Simulation summary

At the r²SCAN+U level, KU(BO3)2 [R-3] shows a mean Bader effective charge QB of K of 0.89 e, a mean Bader effective charge QB of U of 2.98 e, a mean Bader effective charge QB of B of 2.42 e and a mean Bader effective charge QB of O of -1.45 e.
According to r²SCAN+U, Ag2NiTeO6 [P-1] has a G of 43.9 GPa, an elastic modulus (E) of 116 GPa, a ν of 0.32, a D_calc of 6.92 g/cm³, a bulk modulus B of 85.9 GPa and an elastic anisotropy (universal index) of 1.8.
According to r2SCAN meta-GGA, KRhPaS3 [Cmcm] has an optical absorption per unit volume of a small spherical particle in water between 400 and 700 nm of 12 μm²/μm³ and an optical absorption per unit volume of a small spherical particle in water between 700 and 1350 nm of 4.9 μm²/μm³.
At the r2SCAN meta-GGA level, AlGa4Hf [#11] shows a density of electronic states at εF of 0.30 per eV per atom.
At the GGA-PBEsol level, Cd2SiTe4 [I-42m] (on the lattice of Hg2SiTe4) shows a bulk modulus K of 26 GPa.
At the SCAN level, NbHfN2 [#51] shows a DOS within ~0.2 eV of EF of 0.415 states/eV per atom.
According to r²SCAN+rVV10, B11.3Ge8.1Zr8.1Si7.7O64.8 glass (remark: a learned potential made the glass) has a Cahill-Pohl lower limit to the thermal conductivity at 300 K of 0.87 W m-1 K-1, a Cahill–Pohl κ_min(T → ∞) of 0.95 W m-1 K-1, a longitudinal wave velocity of 4.49 km s⁻¹ and a S-wave velocity of 2.59 km s⁻¹.
According to r2SCAN meta-GGA, Zr4Nb2B3C [#5] (remark: without LO-TO splitting) has a highest-frequency Γ mode without LO–TO splitting of 619 cm-1.
According to HSE06+BSE, gamma-glycine (C2H5NO2) [#144] (P = 1 GPa) has a binding energy Eb of the lowest-energy direct exciton of 3.308 eV and an index of refraction at 589 nm (excitons included) of 1.675.
At the r²SCAN+rVV10 with HSE06 band edges level, the SnO (001)/MgS (100) interface shows a ΔEv (SnO relative to MgS) of 1.16 eV and a ΔEc (SnO relative to MgS) of -2.43 eV.
According to r²SCAN+rVV10, hexagonal C (0001)/Ba3P2O8 (0001) has a smallest cross-interface atomic separation of 3.18 Å and an interface dipole potential of 0.0167 eV.
According to r2SCAN meta-GGA, Rh2BiO5 [#62] has a total magnetic moment per atom of 0.00 μ_B/atom.
At the TASK level, GaPtTiLi [#216] shows a strong-absorption onset (α = 10 μm⁻¹) of 1.948 eV, a reflectance R at λ = 589 nm of 57.63 %, an index of refraction at 589 nm of 6.841, an extinction coefficient at 589 nm of 1.761, an index of refraction at 193 nm of 2.127 and an extinction coefficient at 193 nm of 2.546.
At the r²SCAN + spin-orbit coupling level, Zn2Ir4FeTi [#123] shows a mL(Ti) with spins along the c direction of 0.001 Bohr magnetons and a mL(Fe) with spins along the c direction of 0.090 Bohr magnetons.
At the r2SCAN meta-GGA level, Zn2TaTi2 [#139] shows a formation energy from the elements of -0.10 eV atom⁻¹.
According to r2SCAN meta-GGA, Yb2SrLi4P4 [#71] has a Fermi-level DOS projected onto Sr 4d orbitals (per eV per Sr atom) of 0.19, a Fermi-level DOS projected onto Yb 5d orbitals (per eV per Yb atom) of 0.040, a Fermi-level DOS projected onto Yb 4f orbitals (per eV per Yb atom) of 2.52 and a Fermi-level DOS projected onto P 3p orbitals (per eV per P atom) of 0.066.
According to rVV10, r-BN (+4.5% shear, axes [1-100] and [11-20]) (remark: doubtful) has a harmonic average of the effective mass of holes over crystal directions of 0.942 m_0.
According to r2SCAN meta-GGA, BiAgO2 [#194] has a ΔE_hull of 102 meV/atom, a cohesive energy of 3.47 eV atom⁻¹, a D_calc of 7.88 g/cm³ and a formation energy per atom including spin-orbit coupling of -0.638 eV atom⁻¹.
According to r²SCAN+rVV10 with HSE06 band edges, a H interstitial defect (H_i) in Zn2MgTe3 [#9] has a trap level Et − Ev (+/-) of 1.05 eV and a trap depth Ec − Et (+/-) of 1.53 eV.
According to HSE06 hybrid DFT, AgZnGaTe3 [Cm] has a lattice contribution to the a-axis thermal conductivity at 300 K (HSE06 + BTE) of 3.06 W m-1 K-1, a lattice thermal conductivity along the b axis at 300 K from the Boltzmann transport equation with HSE06 of 3.69 W m-1 K-1, a κL,c (300 K, BTE, HSE06) of 2.87 W m-1 K-1, a cutoff MFP giving half of the total lattice thermal conductivity at 300 K by the BTE with the HSE06 hybrid functional of 114.3 nm, an average lattice thermal conductivity without isotope scattering at 300 K from the Boltzmann transport equation using HSE06 of 3.28 W m-1 K-1 and a four-phonon scattering fraction for heat-carrying phonons at 300 K (BTE, HSE06) of 20.1 %.
At the r2SCAN meta-GGA level, NbLi5O5 [#12] (remark: has imaginary modes) shows a maximum imaginary frequency in the phonon spectrum (given as negative) of -19 cm-1, a phonon cutoff frequency of 852 cm-1 and a maximum longitudinal phonon frequency at the Gamma point of 822 cm-1.
At the r²SCAN+U level, Co4ZnO8 [#12] shows a D_calc of 5.39 g/cm³.
At the PET-MAD-S 1.6 (machine-learned potential) level, Pt3Ga2 [P-3m1] (remark: doubtful: this method may have relaxed the cell to another structure than the given one) shows a V/N of 16.1 Å³ per atom.
At the r2SCAN meta-GGA level, Pd8Ga2B [C2/m] shows a ħω_p of 4.54 eV, an RMS Fermi velocity of 5.60 ×10⁵ m/s, a product of electrical resistivity ρ and carrier mean free path λ of 14.0 ×10⁻¹⁶ Ω m², a smallest intraband plasma frequency of 4.33 eV, a largest principal plasma frequency of 4.80 eV and a ρλ product along the best axis of 12.7 ×10⁻¹⁶ Ω m².
As measured, RbIBr2 (phase not stated) has a density of 3.84 g/cm³. According to r²SCAN+rVV10, RbIBr2 [#194] has a ΔE_hull of 106 meV/atom, a cohesive energy of 2.30 eV atom⁻¹, a D_calc of 2.96 g/cm³ and a formation energy per atom including spin-orbit coupling of -0.984 eV atom⁻¹.
At the r2SCAN meta-GGA level, Sc4SiSe2S [#10] shows an unscreened plasma energy of the conduction electrons of 3.98 eV, a lowest principal unscreened plasma frequency of 3.35 eV, a first (lowest) plasmon energy of 18.22 eV, a solar absorptance of an opaque sample of 57 %, a T_vis of a 10 nm film of 42 % and an energy width ΔE of the hyperbolic window of 0.00 eV.
According to r2SCAN meta-GGA, GaCu4Sc [#216] has an occupation n_4p per Ga atom of 3.0 and a centroid of the occupied Ga 4p PDOS (EF = 0) of -3.00 eV.
At the r²SCAN shifted to the HSE06 gap level, V2Cr3NaSe8 [#12] shows a calculated onset energy in excess of the band gap Eg of 0.18 eV, a lowest photon energy with direct absorption coefficient α_dir ≥ 10 μm⁻¹ of 1.27 eV, a 589 nm absorption coefficient due to k-conserving transitions of 23 per μm and an ideal solar conversion efficiency of a 0.5 micron thick PV cell without phonon-assisted absorption of 13.3 %.
According to HSE06 hybrid DFT, an As antisite on the Ga site neighboring O replacing As (AsGa–OAs) in GaAs has an Eb ((As_Ga–O_As)^• formed from As_Ga^× + O_As^•, positive means attraction) of 2.05 eV.
At the r²SCAN+rVV10 shifted to the HSE06 gap level, Sn2P2Se6 [Pc] shows a calculated onset energy in excess of the band gap Eg of 0.21 eV, a lowest photon energy with direct absorption coefficient α_dir ≥ 10 μm⁻¹ of 2.59 eV, a 589 nm absorption coefficient due to k-conserving transitions of 0.00 per μm and an ideal solar conversion efficiency of a 0.5 micron thick PV cell without phonon-assisted absorption of 16.4 %.
According to r2SCAN meta-GGA, Sn4In2Ba3 [#12] has an occupation n_5s per Sn atom of 1.5, a centroid of the occupied Sn 5s PDOS (EF = 0) of -7.25 eV, an occupation n_5p per Sn atom of 3.3 and a centroid of the occupied Sn 5p PDOS (EF = 0) of -2.16 eV.
At the r2SCAN meta-GGA level, TaNd3O7 [#20] (at T = 600 K) shows a median mean free path Λ of thermal energy carriers of 14 nm, a median heat-carrier speed of 2.8 km s⁻¹ and a median τph (heat carriers) of 5.3 ps.